Simulation summary

With the Wannier-Mott model (on r2SCAN's masses and permittivity), we obtain for cubic silver oxide a radius of the exciton by the Wannier-Mott model of 12.4 Å and a binding energy of the exciton by the Wannier-Mott model of 0.093 eV. Calculations on cubic TlPd3O4 (space group Fm-3m) with the Wannier-Mott model (on r2SCAN's masses and permittivity) yield a radius of the exciton by the Wannier-Mott model of 6.0 Å and a binding energy of the exciton by the Wannier-Mott model of 0.112 eV.